Simulation summary

crystal & symmetry & method & result \\
\hline
RhAg & Pm-3m & optB88-vdW & unit-cell volume (2 atoms) 32.43 Å³ \\
Mg$_{2}$WMoO$_{6}$ & P1 & r²SCAN+U & unit-cell volume 110.3 Å³; number of formula units Z 1 \\
LiBaFeTe$_{3}$ & Cmcm & r2SCAN & cell volume 740.4 Å³; number of atoms in the cell 24 \\
C7H12INO & P-1 & r²SCAN+rVV10 & volume of the unit cell (44 atoms) 404.8 Å³ \\
CsPu(PO4)2 & P-3 & r2SCAN & volume of the unit cell 208.9 Å³; number of formula units Z 1 \\
GeO(SeO3) & Pnma & r²SCAN+D4 & conventional cell volume 293.3 Å³; number of atoms in the cell 24; volume per atom 12.22 Å³ \\
LiHoCdP2 & Pnma & r2SCAN & unit-cell volume (20 atoms) 406.8 Å³ \\
La$_{4}$IrGe & C2/c & r2SCAN & conventional cell volume (24 atoms) 719.0 Å³ \\
Sr$_{3}$NbFe$_{2}$S$_{9}$ & P$\bar{3}$m1 & r2SCAN & unit cell volume 320.3 Å³; number of atoms in the cell 15 \\
CdSnCl$_{6}$ & R$\bar{3}$ & SevenNet-l3i5 (machine-learned potential) & unit-cell volume (hexagonal axes) 622.3 Å³; number of formula units Z 3 \\
InGa$_{5}$Se$_{6}$ & Cm & PET-OMat-S+D3(BJ) (machine-learned potential) & volume of the conventional unit cell (24 atoms) 608.1 Å³ \\
TlCl$_{3}$ (thallium trichloride) & C2/c & r2SCAN & unit cell volume 531.7 Å³; number of formula units Z 4; volume per atom 33.23 Å³ \\